r2SCAN+D3(BJ) predicts that TaPt3Se8 (space group C2/m) has a cell volume of 531.9 Å³ and a number of atoms in the cell of 24.

PBE gives NbP (niobium phosphide) (space group P-6m2) a cell volume of 32.01 Å³, a number of formula units Z of 1 and a volume per atom of 16.01 Å³.